r2SCAN+U run on BaCrO4Y (Pnma) finished: E_f = -3.16 eV per atom
r2SCAN+U run on CuMg30O32V (P4/mmm) finished: E_f = -2.94 eV per atom
DFT-HSE06 run on Ag6HgInMg4 (P2/m) finished: E_f = -0.19 eV per atom
r2SCAN+U run on Cr3MnO24P6 (P1) finished: E_f = -2.14 eV per atom
r2SCAN+U run on CaCo4O8 (C2/m) finished: E_f = -1.45 eV per atom
r2SCAN+rVV10 run on C14H10CdN6O6 (C2/c) finished: E_f = -0.13 eV per atom
r2SCAN+U+rVV10 run on Rb2Cu3NpF12 (C2) finished: E_f = -2.71 eV per atom
DFT-r2SCAN run on FeIrV6 (Pm-3) finished: E_f = -0.32 eV per atom
DFT-r2SCAN run on Co3VZr2 (P6_3/mmc) finished: E_f = -0.20 eV per atom
r2SCAN+rVV10 run on AsSbSe3 (P3m1) finished: E_f = -0.17 eV per atom
DFT-r2SCAN run on TmFe4Ge2 (P42/mnm) finished: E_f = -0.27 eV per atom
r2SCAN+rVV10 run on AgBr6KSc (C2) finished: E_f = -1.38 eV per atom
DFT-r2SCAN run on Y5Cu2Ag (I4/mcm) finished: E_f = -0.16 eV per atom
r2SCAN+SOC run on AlRh5 (Cmmm) (remark: doubtful: it includes the strain energy of another functional's geometry) finished: E_f = -0.32 eV per atom
DFT-PBEsol run on Cu9ScY2 (R-3m) finished: E_f = -0.16 eV per atom
r2SCAN+U+rVV10 run on VBr4 (P-42m) finished: E_f = -0.76 eV per atom